Calculated properties

Ca2ZnHfS5 in Cmc21 by r2SCAN → volume 21 Å³ per atom
Ag2MgSiTe4 in I-42m, electrons by r2SCAN+SOC (remark: The undoped crystal's own electrons and holes change the coefficient by 10 μV/K or more up to 10¹⁸ per cm³ at 900 K, and the second set's often at heavier doping and lower temperature too. Those values hang on the gap, and on giving electrons and holes the same relaxation time. r2SCAN usually makes a gap too narrow. HSE06 gives these bands a gap of 1.22 eV) → thermopower S with 1e+18 carriers/cm³ at 600 K -482 μV K⁻¹, thermopower S with 1e+19 carriers/cm³ at 600 K -300 μV K⁻¹, thermopower S with 1e+20 carriers/cm³ at 600 K -165 μV K⁻¹, thermopower S with 1e+21 carriers/cm³ at 600 K -73 μV K⁻¹
LaGaSe2 in P21, +3% biaxial strain in the (001) plane, other dimensions held by r2SCAN → lowest zone-centre optic mode frequency (negative when imaginary) 59.16 cm⁻¹
tetragonal calcium gold arsenide Ca$_8$AuAs$_5$ in #82 by r2SCAN shifted to the HSE06 gap+SOC → refractive index for 589 nm light polarised normal to the c axis 3.87, index of refraction along c at a wavelength of 589 nm 3.83